Simulation summary

- LuCuO₂ (R3̄m, #166), -2.4% uniaxial strain along [1-100]: AM05 theoretical bandgap 2.27 eV
- ZrTiSbAs (P63mc): r²SCAN average Bader volume per Zr atom 15.2 Å3, average Bader volume per Ti atom 11.1 Å3, average Bader volume per Sb atom 31.2 Å3, average Bader volume per As atom 25.6 Å3
- Sc₃RhInAl₂Ge₂ (Amm2, #38): r²SCAN bare intraband plasma frequency ħω_p 2.68 eV, smallest eigenvalue of the unscreened plasma frequency tensor 2.63 eV, lowest plasmon energy 15.34 eV, fraction of incident sunlight absorbed by an opaque specimen 51 %, T_vis of a 10 nm film 22 %, spectral extent of optical hyperbolicity 0.00 eV
- ZnCoAl₄O₈ (F4̄3m, #216): r2SCAN+U and HSE06 (remark: signs depend on the cell's orientation) piezoelectric constant d14 -0.2 pC/N
- La₃AuSnS₇ (P6₃, #173): r²SCAN average Bader volume per La atom 20.9 Å3, average Bader volume per Au atom 20.6 Å3, average Bader volume per Sn atom 16.6 Å3, average Bader volume per S atom 26.9 Å3
- YbAsO4 (I41/amd), at 300 K: r²SCAN frequency at 50% cumulative lattice thermal conductivity 64 cm⁻¹, frequency at 90% cumulative lattice thermal conductivity 155 cm⁻¹
- ordered GaAs₀.₇₅P₀.₂₅ (110) surface (P4̄3m, #215), top layer Ga₂AsP, then Ga₂As₂, from the bulk band edges: HSE surface ionization potential (IP) 5.38 eV
- Fm3̄m titanium nitride (100) grown on C2/c magnesium metagermanate (110): r2SCAN+rVV10 minimum interfacial distance 2.08 angstrom, interface dipole -0.872 eV
- HfV₂SSe₅ (P3m1, #156): TASK electronic DOS in a window of about ±0.2 eV centered on the Fermi energy 0.402 states/eV per atom, degree of spin polarisation around EF 78.52 %, largest on-site spin moment 1.651 μ_B
- AgPdF₆ (P1̄, #2), at 300 K: r²SCAN lattice thermal conductivity (κl) along [100] 2.1 W/(m·K), b-axis lattice thermal conductivity 2.3 W/(m·K), lattice part of the thermal conductivity along c 2.7 W/(m·K)
- Cs₂CeAsS₃Cl₂ (Pnma, #62): r2SCAN+rVV10 hole mass along the b-axis 29 m_0
- hexagonal InGaO3 (P63/mmc): r²SCAN wavenumber shift per unit pressure of the highest-lying mode 5.5 cm-1/GPa, mode gamma of the highest-energy phonon 1.61, lowest Grüneisen parameter among modes from 50 cm-1 upward 0.59, incompressibility 198 GPa